DFT results

MACE-MPA-0 (machine-learned potential) gives Au2ZnSnTe4 in I-42m a unit cell volume (Z = 2) of 524.1 Å³. r2SCAN+rVV10 predicts that cubic actinium nitride in Fm-3m has a unit cell volume of 167.8 Å³ and a number of formula units Z of 4. PBE gives orthorhombic WMoGe2Si2 in Cmmm a unit cell volume of 174.2 Å³ and a number of formula units Z of 2. LAK predicts that orthorhombic Li2PbSe3 in Imm2 has a unit cell volume of 328.7 Å³, a number of atoms in the cell of 12 and a volume per atom of 27.39 Å³. PBEsol gives orthorhombic Ta2AuZn in Cmm2 a unit cell volume of 131.8 Å³ and a number of atoms in the cell of 8. r2SCAN predicts that orthorhombic VCoB in Pnma has a unit cell volume of 112.0 Å³ and a number of formula units Z of 4. PBEsol gives rhombohedral magnesium nitride in R-3c a unit cell volume (hexagonal axes) of 360.6 Å³ and a number of formula units Z of 6. r2SCAN predicts that ScSn2N3 in P-3m1 has a unit cell volume (Z = 1) of 79.40 Å³ and a volume per atom of 13.23 Å³. r2SCAN-L gives cubic Sc3GaO in Pm-3m a unit cell volume (5 atoms) of 81.62 Å³. r2SCAN predicts that tetragonal ThBiSe in P4/nmm has a unit cell volume (6 atoms) of 170.2 Å³. HSE06 predicts that hexagonal NiWP2 in P63/mmc has a unit cell volume (8 atoms) of 105.9 Å³. MACE-MPA-0 (machine-learned potential) predicts that monoclinic CoPd2NiGe4 in Pm has a unit cell volume (8 atoms) of 119.8 Å³ and a volume per atom of 14.98 Å³. rVV10 predicts that monoclinic NpSeO5 in P21/m has a unit cell volume (14 atoms) of 212.8 Å³. GFN1-xTB (tight binding) predicts that WMoSe4 in P-6m2 has a unit cell volume of 116.1 Å³, a number of formula units Z of 1 and a volume per atom of 19.35 Å³. r2SCAN predicts that cubic MgBeC in F-43m has a unit cell volume (Z = 4) of 119.3 Å³ and a volume per atom of 9.941 Å³. PBEsol gives orthorhombic PtZn2Cu in Cmmm a unit cell volume (Z = 2) of 106.4 Å³. PBE gives cubic YBi3Te4 in Pm-3m a unit cell volume of 270.5 Å³ and a number of atoms in the cell of 8. PBE predicts that hexagonal close-packed lutetium has a unit cell volume of 58.03 Å³, a number of atoms in the cell of 2 and a volume per atom of 29.01 Å³. PET-MAD-S 1.6 (machine-learned potential) gives monoclinic AgBS2 in C2/m a unit cell volume (Z = 4) of 293.9 Å³. PBEsol gives rhombohedral RbCd2BO3Cl2 in R32 a unit cell volume (hexagonal axes, Z = 3) of 674.7 Å³. r2SCAN gives orthorhombic TaRh2Ni in Amm2 a unit cell volume of 219.4 Å³ and a number of formula units Z of 4. HISS predicts that monoclinic Al4N3As in Cm has a unit cell volume of 204.8 Å³ and a number of formula units Z of 2. PET-OMat-S (machine-learned potential) predicts that monoclinic Nb3Mo2CrC5N in Cm (remark: not the ground state) has a unit cell volume (24 atoms) of 259.9 Å³. r2SCAN+rVV10 gives tetragonal Ta4SeS in P4mm a unit cell volume of 107.4 Å³ and a number of formula units Z of 1. r2SCAN predicts that rock-salt ScBi in Fm-3m has a unit cell volume of 217.1 Å³ and a number of formula units Z of 4. rVV10 predicts that monoclinic Cd2SnBr6 in C2/m has a unit cell volume (18 atoms) of 563.3 Å³. rVV10 gives monoclinic Sn4Te5S in C2/m a unit cell volume of 636.3 Å³ and a number of formula units Z of 2. r2SCAN+rVV10 gives trigonal antimony sulfobromide in P3m1 a unit cell volume (3 atoms) of 84.36 Å³ and a volume per atom of 28.12 Å³. PBEsol predicts that cubic Cu4I3Cl in P-43m has a unit cell volume (8 atoms) of 192.9 Å³ and a volume per atom of 24.12 Å³. PBEsol gives cubic Cs2AgYF6 in Fm-3m a unit cell volume (Z = 4) of 773.3 Å³. r2SCAN gives cubic La2Pd in Fd-3m a unit cell volume of 2835 Å³ and a number of atoms in the cell of 96. optB88-vdW gives monoclinic Mo2SSeTe2 in Pm a unit cell volume (6 atoms) of 142.4 Å³ and a volume per atom of 23.74 Å³.